When SnPt4S3Se7 (P3m1) is calculated with GFN1-xTB (tight binding), the volume of the conventional unit cell is 270.0 Å³ and the number of atoms in the cell is 15.

When SnCdTe2 (R-3m) is calculated with DFT-LDA, the conventional cell volume (hexagonal axes, Z = 3) is 341.0 Å³.

When Mg2SnSiN4 (Pc) is calculated with PET-MAD-S 1.6 (machine-learned potential), the cell volume V is 196.1 Å³ and the number of formula units Z is 2.

When B12O15N2 (R32) is calculated with HSE06 hybrid DFT, the conventional cell volume (hexagonal axes) is 1238 Å³ and the number of atoms in the cell is 87.

We ran HSE06 hybrid DFT on Cd2AlIn3S8 (R-3m) and found that its unit cell volume (hexagonal axes) is 933.1 Å³, its number of formula units Z is 3 and its volume per atom is 22.22 Å³.

When ZrWN2 (zirconium tungsten nitride) (P-6m2) is calculated with PET-OMat-S (machine-learned potential), the cell volume V is 51.40 Å³, the number of atoms in the cell is 4 and the volume per atom is 12.85 Å³.

When CsZnSbBr6 (P312) is calculated with r2SCAN+D3(BJ), the unit-cell volume (Z = 1) is 343.7 Å³ and the volume per atom is 38.19 Å³.

We ran r2SCAN meta-GGA on Pd2InF7 (palladium indium fluoride) (P2/m) and found that its unit cell volume (10 atoms) is 153.2 Å³.

When MoReS4 (P-6m2) is calculated with rVV10, the unit cell volume is 111.0 Å³ and the number of formula units Z is 1.

We ran r2SCAN meta-GGA on lonsdaleite (C) (P63/mmc) and found that its cell volume V (4 atoms) is 22.68 Å³.

When TlPbF3 (thallium lead fluoride) (R3c) is calculated with rev-vdW-DF2, the conventional cell volume (hexagonal axes) is 605.1 Å³ and the number of formula units Z is 6.

We ran r2SCAN meta-GGA on Sn4PbGeS2Te4 (Cm) and found that its cell volume V is 727.0 Å³ and its number of atoms in the cell is 24.

When BaSb2O6 (P-31m) is calculated with MACE-MPA-0 (machine-learned potential), the cell volume is 148.0 Å³ and the number of atoms in the cell is 9.

We ran DFT-LDA on SnPb5Te6 (tin lead telluride) (P-31m) and found that its volume of the unit cell is 388.4 Å³, its number of atoms in the cell is 12 and its volume per atom is 32.37 Å³.

We ran r2SCAN meta-GGA on HfO (P-62m) and found that its volume of the unit cell (6 atoms) is 74.63 Å³.

When KBiHf2O6 (potassium bismuth hafnium oxide) (C2/m) is calculated with DFT (PBE), the unit cell volume is 372.0 Å³ and the number of atoms in the cell is 20.